Calculated properties

r2SCAN meta-GGA run on As1 La1 Ni1 O1 (P4/nmm) finished: plasma frequency = 3.82 eV, √⟨v_F²⟩ = 5.11 ×10⁵ m/s, ρ0λ product = 17.3 ×10⁻¹⁶ Ω m², lowest Drude plasma frequency = 0.36 eV, maximum plasma frequency = 4.68 eV, ρ × λ (best axis) = 11.6 ×10⁻¹⁶ Ω m²
r2SCAN meta-GGA run on Nb2FePd (P4/mmm) finished: Nb 4d PDOS at EF (states/eV/Nb atom) = 0.70, Fe 3d PDOS at EF (states/eV/Fe atom) = 0.61, Pd 4d PDOS at EF (states/eV/Pd atom) = 0.17
r2SCAN meta-GGA run on Ag3 La2 Si1 (Pmm2), lattice fixed to that of La2Pt3Si finished: DOS near EF (about ±0.2 eV) = 0.558 states/eV per atom
r2SCAN+SOC run on K4 P3 (Cmcm) (remark: The undoped crystal's own electrons and holes change the coefficient by 10 μV/K or more up to 10²¹ per cm³ at 300 K, up to 10²¹ at 600 K and up to 10²¹ at 900 K, and the second set's often at heavier doping and lower temperature too. Those values, of which some even have their sign reversed, hang on the overlap, and on giving electrons and holes the same relaxation time. r2SCAN can close a real gap. HSE06 gives these bands no gap) finished: undoped conductivity σ along lattice vector c divided by scattering time τ at 300 K = 12 ×10¹⁸ per Ω m s, undoped conductivity σ along lattice vector c divided by scattering time τ at 600 K = 14 ×10¹⁸ per Ω m s, undoped conductivity σ along lattice vector c divided by scattering time τ at 900 K = 16 ×10¹⁸ per Ω m s